- orthorhombic Bi₂MgCa₂ [Cmc2₁, no. 36]: HSEsol unit cell volume (Z = 4) 612.4 Å³, volume per atom 30.62 Å³
- Y4ThN5 [I4/mmm]: DFT (r2SCAN) unit cell volume 305.6 Å³, number of atoms in the cell 20, volume per atom 15.28 Å³
- tetragonal CrV₄Te₄ [I4/m, no. 87]: DFT (r2SCAN) cell volume 370.2 Å³, number of formula units Z 2
- chalcopyrite GaAgTe₂: DFT (r2SCAN) unit-cell volume 491.2 Å³, number of formula units Z 4
- BaSnHf2O6 [Pmm2]: DFT (PBEsol) unit-cell volume 141.4 Å³, number of atoms in the cell 10
- triclinic VFeTm₄O₁₀ [P1, no. 1]: r2SCAN+U conventional cell volume 771.8 Å³, number of formula units Z 4
- Nb2FeNiSi2 [I-42d]: DFT (r2SCAN) cell volume (Z = 4) 355.2 Å³
- monoclinic CaSrBa₂Li₄P₄ [C2/m, no. 12]: hybrid DFT (HSE06) volume of the unit cell 548.0 Å³, number of formula units Z 2, volume per atom 22.83 Å³
- tetragonal InMgBa₄ [P4/mmm, no. 123]: SevenNet-l3i5 (machine-learned potential) volume of the unit cell 326.3 Å³, number of formula units Z 1
- trigonal InGeSbO₆ [P312, no. 149]: r2SCAN+rVV10 unit cell volume 101.1 Å³, number of atoms in the cell 9
- monoclinic TlAuCl₄ [C2/m, no. 12]: r2SCAN+rVV10 unit cell volume 342.3 Å³, number of atoms in the cell 12
- tetragonal Sn₄CdS₅ [I4/mmm, no. 139]: DFT (PBE) volume of the conventional unit cell 500.6 Å³, number of atoms in the cell 20
- tetragonal Ga₂PdSc₅ [I4/mcm, no. 140]: DFT (r2SCAN) cell volume V 659.5 Å³, number of formula units Z 4
- zinc-blende ZnSe [F-43m]: Stillinger-Weber (force field) volume of the conventional unit cell (Z = 4) 182.2 Å³, volume per atom 22.77 Å³
- CuB3As2S2 [Pmn21]: DFT (r2SCAN) volume of the unit cell 224.3 Å³, number of atoms in the cell 16
- Ba2Zr2O5 [P4/mmm]: DFT-LDA unit cell volume 139.7 Å³, number of formula units Z 1
- tetragonal MoRb₂OCl₅ [I4mm, no. 107]: hybrid DFT (HSE06) conventional cell volume (Z = 2) 517.4 Å³, volume per atom 28.75 Å³
- monoclinic Mo₄Ta₈AsS₂₃ [Cm, no. 8]: DFT (r2SCAN) unit cell volume 1438 Å³, number of formula units Z 2, volume per atom 19.97 Å³
- monoclinic Pd₂ScAl₂ [C2/m, no. 12]: DFT-LDA unit cell volume 160.9 Å³, number of formula units Z 2
- tetragonal PtIrMo [I4mm, no. 107]: DFT (PBEsol) volume of the unit cell (6 atoms) 88.21 Å³
- orthorhombic PtTaTe₅ [Cmcm, no. 63]: r2SCAN+D3(BJ) unit cell volume (28 atoms) 783.7 Å³, volume per atom 27.99 Å³
- tetragonal Al₂CuAg₂ [I4/mmm, no. 139]: HISS unit cell volume (10 atoms) 157.5 Å³, volume per atom 15.75 Å³
- orthorhombic RuMo [Pmma, no. 51]: DFT (r2SCAN) unit cell volume 58.46 Å³, number of formula units Z 2, volume per atom 14.61 Å³
- cubic Ru₃ZrB [Pm3̄m, no. 221]: DFT (r2SCAN) cell volume 69.09 Å³, number of atoms in the cell 5